Simulation summary

According to r2SCAN, orthorhombic MoCu2B4 (space group Immm) (uniaxially strained by +1.5% along [010]) has a maximum first-shell bond length around copper of 2.330 Å and a mean strain normal to the load axis of -0.392 %.